DFT results

fluoro-tremolite Ca2Mg5Si8O22F2
functional: r²SCAN shifted to the HSE06 gap
direct absorption onset at α = 1 μm⁻¹: 7.37 eV
calculated onset–gap separation (E_onset − E_gap): 0.32 eV
direct absorption onset at α = 10 μm⁻¹: 8.72 eV
absorption coefficient at 589 nm from direct transitions: 0.00 per μm
ideal solar cell efficiency η (thickness L = 0.5 μm, direct absorption): 0.0 %